Compound	Method	N-type doping limit below the conduction-band bottom [eV]	P-type doping limit above the valence-band top [eV]
SnCoNb half-Heusler	the study of doping limits (r2SCAN+rVV10, against HSE06's band edges)	-0.38	0.20